Task: estimate the r2SCAN+U result for Tl2CuCl3F (Immm).
Answer: energy above the convex hull 17 meV atom⁻¹, calculated density 5.88 g/cc and ΔEf with SOC -1.169 eV/atom

Task: estimate the r2SCAN+rVV10 result for Nb2Se2IBr (Imm2).
Answer: energy above the convex hull 6 meV atom⁻¹, energy of cohesion 4.65 eV/atom, calculated density 6.10 g/cc and ΔEf with SOC -0.997 eV/atom

Task: estimate the r²SCAN result for RbH2AsO3Se (Cm).
Answer: energy above the convex hull 0.0 meV atom⁻¹, energy of cohesion 3.65 eV/atom and calculated density 3.54 g/cc

Task: estimate the r²SCAN result for K2SO4 (Pnma).
Answer: energy above the convex hull 0.0 meV atom⁻¹, energy of cohesion 4.34 eV/atom and calculated density 2.69 g/cc
Experiment gives it a density of 2.662 g/cm³ (arcanite, orthorhombic).

Task: estimate the r2SCAN+rVV10 result for Tl3U2NpSe6 (C2/m).
Answer: energy above the convex hull 5 meV atom⁻¹, energy of cohesion 4.61 eV/atom, calculated density 8.29 g/cc and ΔEf with SOC -1.186 eV/atom

Task: estimate the r2SCAN+U result for BaMo2O2(P2O7)2 (P21/c).
Answer: energy above the convex hull 0.0 meV atom⁻¹ and calculated density 3.85 g/cc

Task: estimate the r2SCAN+rVV10 result for CuIBr5 (P-1).
Answer: energy above the convex hull 70 meV atom⁻¹, energy of cohesion 1.99 eV/atom, calculated density 4.07 g/cc and ΔEf with SOC -0.135 eV/atom

Task: estimate the r2SCAN+rVV10 result for PuSeI (Pmmn).
Answer: energy above the convex hull 41 meV atom⁻¹, energy of cohesion 4.28 eV/atom, calculated density 6.72 g/cc and ΔEf with SOC -1.620 eV/atom

Task: estimate the r²SCAN result for CsTi2(PO3F)2(PO4)F2 (P2/c).
Answer: energy above the convex hull 0.0 meV atom⁻¹, energy of cohesion 5.52 eV/atom and calculated density 2.92 g/cc

Task: estimate the r2SCAN+U result for NiAlF5 (Immm).
Answer: energy above the convex hull 67 meV atom⁻¹ and calculated density 3.78 g/cc

Q: What does r2SCAN+rVV10 give for CsPbBr2Cl (Cmcm)?
A: The energy above the convex hull is 12 meV atom⁻¹, the energy of cohesion is 3.23 eV/atom, the calculated density is 4.91 g/cc and the ΔEf with SOC is -1.536 eV/atom.

Task: estimate the r2SCAN+U result for ZnInMoO4 (Imma).
Answer: energy above the convex hull 26 meV atom⁻¹ and calculated density 6.52 g/cc

Task: estimate the r2SCAN+U result for Bi2NiO6 (Pnnm).
Answer: energy above the convex hull 45 meV atom⁻¹, calculated density 8.02 g/cc and ΔEf with SOC -0.927 eV/atom

Task: estimate the r2SCAN+U result for Ba3Co2O8 (R-3m).
Answer: energy above the convex hull 132 meV atom⁻¹ and calculated density 5.47 g/cc

Q: What does r2SCAN+rVV10 give for TlPbBiS3 (P21/m)?
A: The energy above the convex hull is 6 meV atom⁻¹, the energy of cohesion is 3.42 eV/atom, the calculated density is 7.44 g/cc and the ΔEf with SOC is -0.435 eV/atom.

Q: What does r2SCAN+rVV10 give for BaLaAuSe3 (P21/m)?
A: The energy above the convex hull is 53 meV atom⁻¹, the energy of cohesion is 4.83 eV/atom, the calculated density is 6.65 g/cc and the ΔEf with SOC is -1.762 eV/atom.